Simulation summary

Na3Sn2ClF6 [R-3c]
functional: optB86b-vdW
formation energy per atom: -2.5 eV/atom

Cu$_3$O$_2$F$_2$ [P2$_1$/c, #14]
functional: r2SCAN
elastic constant C$_{44}$: 42.8 GPa
elastic constant C$_{55}$: 36.4 GPa
elastic constant C$_{66}$: 28.3 GPa
elastic constant C$_{15}$: 13.5 GPa
elastic constant C$_{25}$: 6.8 GPa
elastic constant C$_{35}$: -0.2 GPa

LaYMo2O8 [I-4]
functional: r2SCAN+U
principal EFG component V$_{zz}$ at the La site: -0.67 ×10²¹ V/m²
η of the EFG at La: 0.09
magnitude of the La quadrupole coupling constant: 3.33 MHz
highest La NQR frequency: 0.713 MHz
principal EFG component V$_{zz}$ at the Y site: -0.111 ×10²¹ V/m²
η of the EFG at Y: 0.15

BaCuCrTe3 [P21/m], (010) surface, 4.2 Å film
functional: optB88-vdW
valence band maximum below the vacuum level: 4.5 eV